At the r2SCAN+rVV10 level, CuPd2Sr6 (#12) shows an elastic tensor component C11 of 28.7 GPa, an elastic tensor component C12 of 15.2 GPa, an elastic tensor component C13 of 10.6 GPa, an elastic tensor component C22 of 32.1 GPa, an elastic tensor component C23 of 12.7 GPa and an elastic tensor component C33 of 31.5 GPa.
At the r2SCAN+U level, Ag2CrF7 (#15) shows an elastic tensor component C46 of 5.8 GPa.